Crystal	Space group	Theory	Remark	Formation energy [eV per atom]
BaZnIn	P63/mmc	r²SCAN	-	-0.41
Li2MnV2S6	C2/m	r²SCAN	-	-1.20
CO2-III	Cmce	HSE06+D3	-	-1.34
AgCuAsO4	I-4	rev-vdW-DF2	doubtful: it includes the strain energy of another functional's geometry	-0.84